At the rev-vdW-DF2 level, Be₂F₃I (space group Cm) shows a volume of 19.0 Å³ per atom.